First-principles data

Experiment gives LuPO4 (I41/amd) a density of 6.53 g/cm³. lutetium phosphate (P6422) was studied in DFT (PBE), where its density equals 5.32 g/cm³, its energy above competing phases equals 45 meV/atom and its cohesive energy equals 6.27 eV/atom.

RbBiSbF7 (Pmn21) was studied in r2SCAN meta-GGA, where its density equals 5.18 g/cm³, its energy above competing phases equals 43 meV/atom and its cohesive energy equals 3.82 eV/atom.

Within DFT (PBE), rubidium gold tantalum selenide (Rb2AuTaSe4) (Fddd) is found to have a density of 5.29 g/cm³, an energy above competing phases of -83 meV/atom and a cohesive energy of 3.81 eV/atom.

Tm2NiGe6 (Amm2) was studied in r2SCAN meta-GGA, where its density equals 8.27 g/cm³, its energy above competing phases equals 18 meV/atom and its states at Fermi level equals 0.22 per eV per atom.

Within r2SCAN+rVV10, sodium copper hafnium sulfide (NaCuHfS3) (Cmcm) is found to have a density of 5.29 g/cm³, an energy above competing phases of -32 meV/atom and a cohesive energy of 4.93 eV/atom.

CaLaAl2 (Amm2) was studied in r2SCAN meta-GGA, where its density equals 3.68 g/cm³, its energy above competing phases equals 60 meV/atom, its cohesive energy equals 3.65 eV/atom and its states at Fermi level equals 0.82 per eV per atom.

intermetallic LiLaSn (F-43m) was studied in DFT (PBE), where its density equals 4.51 g/cm³ and its cohesive energy equals 3.49 eV/atom.

Within rev-vdW-DF2, Ge3TeCl4 (C2) is found to have a density of 3.60 g/cm³ and an energy above competing phases of 117 meV/atom.

scandium iridium silicide (ScIrSi2) (Pnma) was studied in r2SCAN meta-GGA, where its density equals 8.00 g/cm³, its energy above competing phases equals 6 meV/atom, its cohesive energy equals 6.06 eV/atom and its states at Fermi level equals 0.15 per eV per atom.

InTaOF4 (C2) was studied in r2SCAN+rVV10, where its density equals 5.90 g/cm³ and its cohesive energy equals 5.46 eV/atom.

When HgCrO4 (monoclinic) is measured, the density is 6.06 g/cm³ (298 K). mercuric chromate (Pmn21) was studied in r2SCAN+rVV10, where its density equals 6.26 g/cm³, its energy above competing phases equals 14 meV/atom and its cohesive energy equals 3.99 eV/atom.

SrIrGe2As (I4mm) was studied in r2SCAN meta-GGA, where its density equals 8.15 g/cm³, its energy above competing phases equals 37 meV/atom, its cohesive energy equals 4.57 eV/atom and its states at Fermi level equals 0.27 per eV per atom.